Calculated properties

[r²SCAN] NaMnP in P4/nmm, at 300 kelvin: median vg (heat carriers, highest-κ direction) = 2.4 km/s, median lifetime of the phonons responsible for heat conduction along the easiest heat-flow direction = 8.6 ps
[r²SCAN+rVV10] tetragonal WSi2(110)/tetragonal Si3Ge(110) [diamond structure (100)] interface: shortest film–substrate distance = 2.42 Å, interfacial dipole shift = -0.27 eV
[r²SCAN+U+rVV10] C10H18MnN4O10 in C2/m (remark: elastically unstable): elastic constant C44 = 3.1 GPa, elastic constant C55 = 18.4 GPa, elastic constant C66 = -0.5 GPa, elastic constant C15 = -28.1 GPa, elastic constant C25 = -4.1 GPa, elastic constant C35 = -4.4 GPa
[r²SCAN] monoclinic zirconium(IV) oxide, tantalum–calcium defect pair (Ta_Zr–Ca_Zr): double acceptor level (-/2-) above Ev = 4.21 eV
[M05-2X] theta-Al2O3 in C2/m, -0.5% uniaxial strain along [010]: computed minimum vertical band gap = 10.59 eV [expt.: unstrained Al2O3 (α, R-3c): band gap = 8.7 eV (single crystal)]
[HSE06] Y5CoSe4 in I4/m: computed smallest direct gap = 0.42 eV
[r²SCAN+U] Cr5O9 in P-1: average Bader volume per Cr atom = 7.2 Å³, average Bader volume per O atom = 11.1 Å³
[r²SCAN] Mg14FeZn in Amm2: enthalpy of formation = 0.07 eV/atom
[r²SCAN shifted to the HSE06 gap] Sc3Al3C2O5 in P6_3/mmc: computed absorption threshold measured from the band-gap energy = 1.64 eV, direct absorption onset at α = 10 μm⁻¹ = 2.89 eV, direct absorption coefficient at 589 nm = 0.00 per μm, ideal PCE at 0.5 μm absorber thickness (direct transitions only) = 3.5 %
[HSE06] VPtGa2 in P4/mmm (remark: without LO-TO splitting): highest optical phonon frequency at Γ = 277 1/cm
[r²SCAN+rVV10] MoSe2 on MoSSe: interlayer binding energy per unit area = 17.4 meV/Å^2, vertical distance between the layers = 3.55 Å, dipole-induced potential step at the interface = 0.00516 eV
[Stillinger-Weber (force field)] ordered Zn0.6Hg0.4Se in R3m: lowest zone-centre optic mode frequency (negative when imaginary) = 31.74 1/cm
[r²SCAN] Zr2FeIr2CuAl2 in P-4m2: Vzz at the Cu nucleus = -0.42 ×10²¹ V/m², quadrupole asymmetry parameter for copper = 0.00, abs(CQ) for Cu = 2.22 MHz, position of the highest-frequency peak in the copper NQR spectrum = 1.11 MHz, Vzz at the Al nucleus = -0.37 ×10²¹ V/m², quadrupole asymmetry parameter for aluminum = 0.95
[PBEsol] K4OBr2 in I4/mmm, +1% uniaxial strain along [110] (remark: doubtful): harmonic average of the effective mass of holes over crystal directions = 1.439 mₑ
[r²SCAN] Cu2MgO4 in I4_1/a, at 600 kelvin: lattice thermal conductivity κL in the a direction = 3.1 W/(m K), lattice contribution to the b-axis thermal conductivity = 3.1 W/(m K), phonon thermal conductivity parallel to c = 3.2 W/(m K)
[r²SCAN+U] PbCrO(BO3) in Pnma: maximum magnetic moment on an individual atom = 2.40 Bohr magnetons, μ0M = 0.00 T, E(lowest non-FM order) − E(FM) = -1 meV per magnetic atom
[r²SCAN+rVV10 with HSE06 band edges] Ca2MgAs2 in Cmc2_1, arsenic interstitial (remark: further charges may be stable): double donor level (2+/+) above Ev = 0.01 eV, double donor level (2+/+) below Ec = 1.88 eV, transition level (+/-) above Ev = 0.75 eV, transition level (+/-) below Ec = 1.15 eV
[r²SCAN] Sr2Nb2O7 in Cmc21: dimensionless Fröhlich coupling strength for electrons = 3.90, polaron binding energy for electrons = 261 meV, effective longitudinal optical phonon frequency = 65 meV
[r²SCAN] Eu2Ni12P7 in P-6: compression modulus = 167 GPa
[TM] NbSO in Pm (remark: doubtful: it includes the strain energy of another functional's geometry): enthalpy of formation = -1.74 eV/atom
[r²SCAN with HSE06 band edges] Si2(CN2)N2 in Aea2, arsenic substitutional on silicon, μi fixed by the host's decomposition phases (remark: further charges may be stable): formation energy with the Fermi level at midgap = 2.06 eV
[r²SCAN] Gd3(SeO3)4F in P63mc: total magnetic moment per atom = 1.05 Bohr magnetons per atom
[r²SCAN+rVV10 with HSE06 band edges] matlockite-type NdOCl(001)/cubic ZnTe(100) (remark: 4f levels left out): valence band offset ΔEv (positive if lower in ZnTe) = -3.11 eV, conduction band offset ΔEc (positive if lower in ZnTe) = 0.79 eV
[r²SCAN] RaNp2N4 in Fd-3m: atomization energy per atom = 5.47 eV/atom, DFT+SOC formation energy = -1.319 eV/atom